At the r²SCAN+U level, Sr3NiIrO6 [R-3c, #167] shows an energy above hull of 10 meV/atom, a density of 6.82 g/cm³ and a formation energy with spin-orbit coupling of -2.244 eV/atom. At the r²SCAN level, Zr2Pd2SnGe [Pm, #6] shows an energy above hull of 64 meV/atom, a cohesive energy of 5.30 eV/atom, a density of 7.98 g/cm³ and a formation energy with spin-orbit coupling of -0.843 eV/atom.